Simulation summary

At the r²SCAN+rVV10 level, a film of InVO₄(010) on TiO₂(110) (P4₂/mnm) shows a work of separation of 0.665 J/m², a shortest distance across of 2.04 Å and an interface dipole of 0.191 eV.